## Ir2B (P63/mmc)
PBEsol results
unit cell volume (Z = 2): 70.08 Å³

## Cr3Nb2C4 (R-3m, #166)
r2SCAN results
unit cell volume (hexagonal axes): 288.9 Å³
number of atoms in the cell: 27

## BeSiN2 (Pmc21)
r2SCAN+rVV10 results
unit cell volume: 66.16 Å³
number of formula units Z: 2

## TiHfN (Cmmm, #65)
r2SCAN results
unit cell volume (Z = 4): 165.4 Å³

## Au2HfSc2 (P-3m1, #164)
LDA results
unit cell volume (Z = 1): 104.1 Å³
volume per atom: 20.82 Å³

## La2Cs2OSe3 (P3m1, #156)
PBEsol results
unit cell volume (8 atoms): 242.3 Å³
volume per atom: 30.28 Å³

## RbC2O2 (C2/m, #12)
r2SCAN results
remark: doubtful: it relaxed to a cell whose proportions differ from the given one's by over 8%
unit cell volume: 327.3 Å³
number of atoms in the cell: 20

## Sn2ZrBa3O9 (P4/mmm, #123)
vdW-DF-cx results
unit cell volume: 218.4 Å³
number of atoms in the cell: 15

## Cs3IO5 (P4/nmm, #129)
r2SCAN results
unit cell volume: 402.7 Å³
number of atoms in the cell: 18

## Cu5SrAs2 (Immm, #71)
r2SCAN results
unit cell volume (16 atoms): 258.7 Å³

## Ni3Pd2PtFe2 (Pmm2, #25)
PBEsol results
unit cell volume (Z = 1): 99.52 Å³
volume per atom: 12.44 Å³

## SnNi4SiO8 (F-43m, #216)
r2SCAN results
unit cell volume (56 atoms): 571.7 Å³